Calculated properties

r2SCAN+rVV10 with HSE06 band edges run on zinc selenide (110) covered by tin (100) (remark: this method failed a lab check: a barrier's change between two metals on one substrate) finished: n-SBH = 1.01 eV, p-SBH = 1.33 eV
r2SCAN+rVV10 run on rhombohedral Cs3La3US8 (space group R-3m) finished: Cs 5p PDOS per atom integrated over occupied states = 6.0, centre of gravity of the occupied Cs 5p states with respect to the top of the valence band = -9.06 eV, La 5d PDOS per atom integrated over occupied states = 1.7, La 4f PDOS per atom integrated over occupied states = 0.2, centre of gravity of the occupied La 4f states with respect to the top of the valence band = -2.15 eV, U 6d PDOS per atom integrated over occupied states = 2.3
PET-OMat-S (machine-learned potential) run on cubic La4Pd3PtBi4 (space group P-43m) finished: softest optical mode frequency at q = 0 (negative if unstable) = 59.60 cm-1
QSGW run on CdSb-type zinc monoantimonide, r2SCAN-optimized structure finished: theoretical energy band gap = 0.68 eV [expt.: band gap 0.5 eV (orthorhombic, indirect)]